Q: What does PET-MAD-S 1.6 (machine-learned potential) give for SnSi₂Ge₃ in Cc, No. 9?
A: The unit cell volume is 565.2 Å³ and the number of atoms in the cell is 24.

Q: What does DFT (r2SCAN) give for Zr₃S₄ in Cmmm, No. 65?
A: The unit cell volume (14 atoms) is 276.1 Å³ and the volume per atom is 19.72 Å³.

Q: What does DFT (r2SCAN) give for MgPtGa in P6̄2m, No. 189?
A: The unit cell volume is 151.1 Å³ and the number of atoms in the cell is 9.

Task: estimate the r²SCAN+rVV10 result for Ti₃Sn in Pm3̄n, No. 223.
Answer: unit cell volume (Z = 2) 141.6 Å³

Q: What does MS1 give for PbO₂ in Pnnm, No. 58?
A: The unit cell volume is 86.95 Å³ and the number of formula units Z is 2.

Q: What does DFT-PBE give for Na3WO4Cl in P4/nmm?
A: The unit cell volume is 312.7 Å³, the number of formula units Z is 2 and the volume per atom is 17.37 Å³.

Task: estimate the DFT (r2SCAN) result for elpasolite Cs₂KCoF₆.
Answer: unit cell volume (40 atoms) 698.4 Å³ and volume per atom 17.46 Å³

Task: estimate the hybrid DFT (HSE06) result for TaCu₃Al₂ in P6₃/mmc, No. 194.
Answer: unit cell volume 166.1 Å³ and number of atoms in the cell 12

Task: estimate the DFT-PBEsol result for Co₄Ni₃Ru in P2/m, No. 10.
Answer: unit cell volume (Z = 1) 86.75 Å³ and volume per atom 10.84 Å³

Q: What does PET-OMat-S (machine-learned potential) give for Ta₄RhFe₃ in P4/mmm, No. 123?
A: The unit cell volume is 119.7 Å³ and the number of formula units Z is 1.

Task: estimate the r²SCAN+rVV10 result for ordered Ba₀.₅Sr₀.₅MgZnP₂ in P2₁/m, No. 11.
Answer: unit cell volume 439.4 Å³, number of atoms in the cell 20 and volume per atom 21.97 Å³

Task: estimate the DFT (LDA) result for GeHf₂C₃ in P3m1, No. 156.
Answer: unit cell volume (Z = 2) 169.9 Å³ and volume per atom 14.16 Å³

Task: estimate the DFT (r2SCAN) result for SrGaPO in P3m1, No. 156.
Answer: unit cell volume (4 atoms) 78.66 Å³

Task: estimate the hybrid DFT (HSE06) result for MoW₃N₈ in P6̄m2, No. 187.
Answer: unit cell volume 112.2 Å³, number of formula units Z 1 and volume per atom 9.348 Å³

Q: What does MACE-MPA-0 (machine-learned potential) give for AuMn₂FeO₄ in Pmmm, No. 47?
A: The unit cell volume is 96.25 Å³ and the number of atoms in the cell is 8.

Task: estimate the r²SCAN+rVV10 result for Zr₅P₂Te₄ in R3̄m, No. 166.
Answer: unit cell volume (hexagonal axes, 33 atoms) 776.5 Å³

Q: What does MACE-MPA-0 (machine-learned potential) give for BaSrScTaO₆ in P4₂/mmc, No. 131?
A: The unit cell volume (20 atoms) is 280.5 Å³.

Q: What does DFT (r2SCAN) give for Sr₃Ti₂VN₆ in P4/nmm, No. 129?
A: The unit cell volume (24 atoms) is 342.5 Å³.

Task: estimate the optB88-vdW result for MnN in I4/mmm, No. 139.
Answer: unit cell volume 35.36 Å³, number of formula units Z 2 and volume per atom 8.839 Å³

Task: estimate the hybrid DFT (HSE06) result for Cd3ZnSe4 in P-43m.
Answer: unit cell volume 219.5 Å³ and number of formula units Z 1

Task: estimate the DFT (r2SCAN) result for KNbO₂ in P6₃/mmc, No. 194.
Answer: unit cell volume (8 atoms) 101.0 Å³

Task: estimate the DFT (r2SCAN) result for SrZrNi₂As₂ in P6₃/mmc, No. 194.
Answer: unit cell volume (Z = 2) 222.5 Å³

Task: estimate the DFT (r2SCAN) result for SrHfS₃ in R3c, No. 161.
Answer: unit cell volume (hexagonal axes, Z = 6) 715.5 Å³ and volume per atom 23.85 Å³

Task: estimate the DFT (r2SCAN) result for TlZnPO₄ in P2₁, No. 4.
Answer: unit cell volume 420.8 Å³, number of formula units Z 4 and volume per atom 15.03 Å³

Q: What does r²SCAN+D3(BJ)-ATM+SOC give for ScPt₂In in I4̄m2, No. 119?
A: The unit cell volume is 137.4 Å³, the number of formula units Z is 2 and the volume per atom is 17.17 Å³.

Task: estimate the DFT-PBE result for C54-TiSi₂.
Answer: unit cell volume 341.8 Å³ and number of formula units Z 8

Q: What does DFT (r2SCAN) give for AgCrSbS₄ in Imma, No. 74?
A: The unit cell volume (28 atoms) is 584.9 Å³.

Q: What does DFT (r2SCAN) give for Lu₃SnC in Pm3̄m, No. 221?
A: The unit cell volume (5 atoms) is 105.6 Å³.

Q: What does rev-vdW-DF2 give for GePSe₃ in C2/m, No. 12?
A: The unit cell volume (20 atoms) is 509.5 Å³.

Task: estimate the r²SCAN+rVV10 result for RbInTe₂ in I4/mcm, No. 140.
Answer: unit cell volume (16 atoms) 574.6 Å³

Q: What does DFT-PBEsol give for ZrPt₂Ge₃ in I4/mmm, No. 139?
A: The unit cell volume is 422.8 Å³ and the number of atoms in the cell is 24.

Q: What does vdW-DF3-opt1 give for C2H3P in Cmc21?
A: The unit cell volume (Z = 4) is 294.9 Å³ and the volume per atom is 12.29 Å³.